First-principles data

Crystal	Space group	System	Method	Result
MnO12P4	#4	-	r2SCAN+U	Curie temperature 3.9 K; mean field temperature 6.2 K; Curie Weiss temperature 6.2 K; magnon bandwidth 2.2 meV; spin wave stiffness 5.4 meV Å²; exchange stiffness 0.03 pJ/m
La4Pd12Sn	#229	-	r²SCAN	unscreened plasma energy of free electrons 3.08 eV; lowest plasmon 10.16 eV; sunlight absorbed by an opaque piece 49 %; daylight through a 10 nm film 25 %; mean interband ε2 from 800 to 2500 nm 26
B7CsH2O12	#15	-	r²SCAN	elastic constant (C46) -1.0 GPa
LiPdAlF6	P-31c	-	r²SCAN	bulk modulus 91 GPa
AlFeNi4(100) surface	#12	d_slab = 3.8 Å	r²SCAN	density of states within about 0.2 eV of the Fermi level 0.697 states/eV per atom; spin polarisation near the Fermi level -52.95 %; largest spin moment on one atom 2.998 μB
Zr2ZnGa2	C2/m	-	r²SCAN	states at the Fermi level 0.65 per eV per atom
F-43m ZnSe(110) on F-43m ZnS(110)	-	-	r2SCAN+rVV10	work of separation 1.25 J/m²; shortest distance across 2.31 Å; interface dipole 0.0470 eV
CuMg30O32Ti	#123	-	r2SCAN+U	distance to the next valence band of its spin 0.21 eV; distance to the valence top of the other spin 0.01 eV